First-principles data

| formula | space group | case | method | remark | result |
|---|---|---|---|---|---|
| Li₂Ag₂MgCl₆ (lithium silver magnesium chloride) | No. 12 | - | r2SCAN | - | electron effective mass me* at 9° from the (001) normal 0.37 m₀; electron effective mass along b 0.46 m₀; electron effective mass me* at 9° from a 0.51 m₀ |
| Y3Sc2Ge3 | P63/mcm | - | r2SCAN | - | average vacancy-set energy 2.02 eV |
| Fr₂SnAs₂ (francium tin arsenide) | No. 72 | - | r2SCAN+rVV10 | - | occupation n_5s per Sn atom 1.3; band center ε_5s − E_VBM of occupied Sn states -7.61 eV; occupation n_5p per Sn atom 2.3; occupation n_4s per As atom 1.7; band center ε_4s − E_VBM of occupied As states -9.76 eV; occupation n_4p per As atom 4.1 |
| V2AlN | P63/mmc | (10-10) surface | PBEsol | - | E_surf 2.02 J/m² |
| Bi₂TeS₂ | No. 166 | - | r2SCAN+rVV10 | - | bulk modulus divided by modulus of rigidity 1.78; speed of sound (longitudinal) 2.92 km/s; shear wave velocity 1.66 km/s; average sound velocity 1.84 km/s; θD 179 K; minimum lattice contribution to the thermal conductivity 0.37 W/m·K |
| MgTiCu4 | F-43m | - | r2SCAN | - | V/N 13.5 Å³ per atom |
| BaAg₂GeSe₄ | No. 23 | - | r2SCAN + spin-orbit coupling | The undoped crystal's own electrons and holes change the coefficient by 10 μV/K or more up to 10¹⁸ per cm³ at 600 K and up to 10¹⁹ at 900 K, and the second set's often at heavier doping and lower temperature too. Those values hang on the gap, and on giving electrons and holes the same relaxation time. r2SCAN usually makes a gap too narrow. HSE06 gives these bands a gap of 0.93 eV | ni(300 K) 2e+15 cm^-3; ni(600 K) 3.6e+17 cm^-3; ni(900 K) 2.7e+18 cm^-3 |
| ScSb₃S₆ | No. 11 | hole-type charge carriers | HSE06 + spin-orbit coupling | - | max. power factor/τ (T = 300 K) 5.4 ×10¹⁰ W/(m K² s); max. power factor/τ (T = 600 K) 10 ×10¹⁰ W/(m K² s); max. power factor/τ (T = 900 K) 13 ×10¹⁰ W/(m K² s) |
| VSbF5 | C2/c | - | r2SCAN+U | - | Weiss temperature θW -27 K |
| Na₃ThBr₇ (sodium thorium bromide) | No. 8 | - | r2SCAN+rVV10 | - | hole effective mass at 25° from [101] 1.0 m₀; hole effective mass at 2° from [101̄] 5.5 m₀; m*h,b 5.8 m₀ |
| CaFe₃Si₂ (calcium iron silicide) | No. 191 | - | r2SCAN | - | Ca 3d PDOS at EF (states/eV/Ca atom) 0.41; Fe 3d PDOS at EF (states/eV/Fe atom) 0.82; Si 3p PDOS at EF (states/eV/Si atom) 0.16 |
| Cu₅MnBr₁₂ (copper manganese bromide) | No. 12 | - | r2SCAN+U+rVV10 | - | effective mass of electrons 2.80 m₀ |
| Sc₃Ru₃Ge₂As | No. 189 | - | r2SCAN | - | calculated band-gap energy 0.00 eV |
| Ti-Mo-Zn compound Ti₅Mo₄Zn | No. 123 | - | r2SCAN | - | intraband plasma frequency 5.29 eV; root-mean-square Fermi velocity 3.50 ×10⁵ m/s; figure of merit ρ0λ 6.78 ×10⁻¹⁶ Ω m²; smallest principal plasma frequency 3.49 eV; Drude plasma energy (maximum over directions) 5.99 eV; ρ0λ along the best axis 5.32 ×10⁻¹⁶ Ω m² |
| ZnIn₂GeN₄ | No. 121 | - | r2SCAN | - | maximum Pockels coefficient r_max 1.71 pm/V; largest EO figure of merit n³r 31.9 pm/V; maximum electro-optic figure of merit n³r/ε (ε along the field) 2.69 pm/V |
| bilayer with WS₂ on top of ZrSe₃ | - | - | r2SCAN+rVV10 | - | interlayer binding energy 17.14 meV Å⁻²; interlayer distance 3.465 Å; interlayer dipole step 0.071 eV |
| palmierite-type Sr₃V₂O₈ | - | (101̄1) facet | r2SCAN | - | surface IP 4.96 eV |
| Fe₃B (iron boride) | No. 121 | +1.5% biaxial strain in the (001) plane | HISS | - | average DOS within approximately ±0.4 eV of the Fermi level 0.244 states/eV per atom; spin polarization around the Fermi energy -28.98 %; maximum site-projected spin moment 3.023 μ_B |
| BaGa₂SiSe₆ | No. 1 | - | r2SCAN+rVV10 and r2SCAN | - | electron Fröhlich coupling constant 1.86; Eb (electron polaron) 33 meV; polaronic electron mass 0.74 m₀; mean energy of the longitudinal polar phonons 17 meV |
| MgScCrS₄ (magnesium scandium chromium sulfide) | No. 74 | - | r2SCAN and PBEsol+U | - | wavenumber of the most intense infrared band 267 cm-1; integrated IR intensity (strongest peak) 575 km/mol; summed IR intensity ΣI_IR 3560 km/mol; highest polar LO phonon frequency 413 cm-1 |
| 1L-ZrS₃ supported on Y(0001) | - | - | r2SCAN+rVV10 with HSE06 band edges | the sheet didn't stay whole; this method failed a lab check: a barrier's change between two contacts, against spectra | Schottky barrier height for electrons 0.003 eV; Schottky barrier height for holes 2.02 eV |
| CaAu6Si2 | P4/mmm | - | r2SCAN | - | elastic shear modulus 22 GPa; Young's modulus 63 GPa |
| CePt4Ge12 | Im-3 | - | r2SCAN | - | total magnetic moment per atom 0.00 Bohr magnetons per atom |
| Pd-Ag-Au compound Pd₂AgAu₉ | No. 123 | - | r2SCAN | - | unscreened Drude plasma energy 7.07 eV; unscreened plasma energy (minimum over polarisation directions) 6.99 eV; plasmonic FOM (−Re ε/Im ε) at 633 nm 0.59; αs (opaque sample) 30 %; daylight transmission at 10 nm thickness 33 %; hyperbolic window width 0.00 eV |